We ran r²SCAN+rVV10 on RbAgLaBr5 (C2/c) and found that its energy above hull is 94 meV/atom, its cohesive energy is 3.64 eV/atom and its density is 4.16 g/cm³.
We ran r2SCAN meta-GGA on As6H4Mg7O24 (P-1) and found that its energy above hull is 0.0 meV/atom, its cohesive energy is 4.58 eV/atom and its density is 3.65 g/cm³.
When cubic CsF3Mn (Pm-3m) is calculated with r²SCAN+U, the energy above hull is 0.0 meV/atom and the density is 5.00 g/cm³.
We ran r²SCAN+rVV10 on Tb2TeS2 (Immm) (remark: 4f levels left out) and found that its energy above hull is 27 meV/atom, its density is 5.61 g/cm³ and its formation energy with spin-orbit coupling is -2.154 eV/atom.
When C22H29BO4 (P1) is calculated with r²SCAN+rVV10, the energy above hull is 133 meV/atom, the cohesive energy is 4.82 eV/atom and the density is 1.25 g/cm³.
We ran r²SCAN+rVV10 on C3H4N8O4 (P-1) and found that its energy above hull is 565 meV/atom, its cohesive energy is 4.37 eV/atom and its density is 1.84 g/cm³.
When CaO9Ti4 (P4/n) is calculated with r2SCAN meta-GGA, the energy above hull is 114 meV/atom, the cohesive energy is 6.57 eV/atom and the density is 3.66 g/cm³.
When BiFeIO6 (P-31c) is calculated with r2SCAN meta-GGA, the energy above hull is 104 meV/atom, the cohesive energy is 3.70 eV/atom, the density is 6.76 g/cm³ and the formation energy with spin-orbit coupling is -0.828 eV/atom.